Formula	Symmetry	Case	Method	Result
MgPdGa	I4mm	-	WC	electronic density of states near the Fermi level (within about 0.2 eV) 0.281 states/eV per atom; avg. Fermi velocity vF 8.733 10⁵ m/s; Hill shear modulus 39.64 GPa; VRH-averaged elastic modulus E 103.6 GPa; C11 125.1 GPa; C12 95.82 GPa
Hf3BN2	Immm	-	r2SCAN meta-GGA	electronic density of states near the Fermi level (within about 0.2 eV) 0.203 states/eV per atom
La2Cu2AlInGa4	Pmm2	on the lattice of La2Au2AlInGa4	r2SCAN meta-GGA	electronic density of states near the Fermi level (within about 0.2 eV) 0.295 states/eV per atom; Hill shear modulus 40.93 GPa; VRH-averaged elastic modulus E 99.87 GPa; Poisson's ratio (Hill) 0.220; polycrystalline P-wave velocity 4.212 km/s; transverse acoustic velocity vT in polycrystalline form 2.524 km/s
Zr3Cu4Al2(001)	C2/m	14.1 Å slab	r2SCAN meta-GGA	electronic density of states near the Fermi level (within about 0.2 eV) 0.784 states/eV per atom
WCo4Rh4	Cm	(100) biaxial strain, ε∥ = +2%, ε⊥ = 0	r2SCAN meta-GGA	electronic density of states near the Fermi level (within about 0.2 eV) 0.975 states/eV per atom; spin polarisation of the electronic states near the Fermi level -44.95 %; highest spin moment of any atom 2.012 μB
NaLiAgBi	F-43m	-	TASK	electronic density of states near the Fermi level (within about 0.2 eV) 0.006 states/eV per atom
ZrPdGe(010)	P21/m	5.9 Å slab	r2SCAN meta-GGA	electronic density of states near the Fermi level (within about 0.2 eV) 0.575 states/eV per atom
Pt4Cu5Al	P-1	(100) surface, 8.4 Å film	HSE06 hybrid DFT	electronic density of states near the Fermi level (within about 0.2 eV) 0.243 states/eV per atom
WPt5	P4/mmm	-	optB88-vdW	electronic density of states near the Fermi level (within about 0.2 eV) 1.255 states/eV per atom
beta-PdCu	-	-	MS2	electronic density of states near the Fermi level (within about 0.2 eV) 0.982 states/eV per atom; avg. Fermi velocity vF 3.175 10⁵ m/s
CaCoRuGe2	I-4m2	+1.6% [001] uniaxial strain	DFT (PBEsol)	electronic density of states near the Fermi level (within about 0.2 eV) 0.621 states/eV per atom; elastic strain energy 1.476 meV atom⁻¹; axial stress under uniaxial loading (tensile positive) 1.810 GPa
A15 Nb3In	-	(110) biaxial strain, ε∥ = +1%, ε⊥ = 0	r2SCAN meta-GGA	electronic density of states near the Fermi level (within about 0.2 eV) 1.508 states/eV per atom; elastic strain energy 3.762 meV atom⁻¹; mean biaxial stress (tension positive) 3.068 GPa
Mg2Sc3Ni2	-	(110) film, about 11 Å thick (on the ordered crystal's own axes)	HSE06 hybrid DFT	electronic density of states near the Fermi level (within about 0.2 eV) 0.588 states/eV per atom; spin polarisation of the electronic states near the Fermi level 14.85 %; highest spin moment of any atom 0.648 μB
Sr4La2AlInO2	I4/mmm	-	vdW-DF-C09	electronic density of states near the Fermi level (within about 0.2 eV) 0.417 states/eV per atom
Ta2Ru2IrCo3	C2/m	-	DFT (PBEsol)	electronic density of states near the Fermi level (within about 0.2 eV) 0.971 states/eV per atom; Hill shear modulus 146.1 GPa; VRH-averaged elastic modulus E 376.1 GPa; Poisson's ratio (Hill) 0.287; polycrystalline P-wave velocity 5.767 km/s; transverse acoustic velocity vT in polycrystalline form 3.153 km/s
ScHfAu4	P4/mmm	-	HSE06 hybrid DFT	electronic density of states near the Fermi level (within about 0.2 eV) 0.184 states/eV per atom